DFT results

r²SCAN+rVV10 predicts that BiInSe₃ (R3m) has a monolayer thickness between outermost atomic centers of 6.68 Å, a relaxation strain of the exfoliated layer of -0.2 %, an interlayer spacing in the crystal of 9.58 Å and a shortest interlayer contact of 3.74 Å.